PtBaF in R-3m, No. 166, positive charge carriers (holes) | r²SCAN+SOC (remark: The undoped crystal's own electrons and holes change the coefficient by 10 μV/K or more up to 10¹⁹ per cm³ at 600 K and up to 10²⁰ at 900 K, and the second set's often at heavier doping and lower temperature too. Those values, of which some even have their sign reversed, hang on the gap, and on giving electrons and holes the same relaxation time. r2SCAN usually makes a gap too narrow. HSE06 gives these bands a gap of 0.75 eV) | Seebeck coefficient at 900 K (doping 1e+18 per cm³): -201 μV/K | Seebeck coefficient at 900 K (doping 1e+19 per cm³): -134 μV/K | Seebeck coefficient at 900 K (doping 1e+20 per cm³): 343 μV/K | Seebeck coefficient at 900 K (doping 1e+21 per cm³): 235 μV/K